Compound & Symmetry & Case & Theory & Result \\
\hline
BeBrCl & Pbam, orthorhombic & -3% uniaxial strain along [001], other dimensions held & r²SCAN+rVV10 & reciprocal of the direction-averaged inverse hole effective mass 2.058 m0; E$_{strained}$ − E$_{unstrained}$ 4.730 meV per atom; uniaxial stress (tension positive) -1.913 GPa \\
BeZnSeTe & P3m1, trigonal & - & r2SCAN & reciprocal of the direction-averaged inverse hole effective mass 0.358 m0 \\